Calculated properties

- Cu₃P₄O₁₄ (No. 2): r²SCAN shear elastic modulus 32.6 GPa, elastic modulus 77.1 GPa, Poisson coefficient 0.18, mass density 3.70 g/cc, bulk modulus (K) 30.9 GPa, universal anisotropy index A^U 4.0